Q: What does the study of doping limits (r2SCAN+rVV10, against HSE06's band edges) give for CsDyS2 (space group P63/mmc)?
A: The VBM-referenced Fermi energy at the hole-doping limit is -0.25 eV and the n-type doping limit (E_CBM − EF) is -0.97 eV.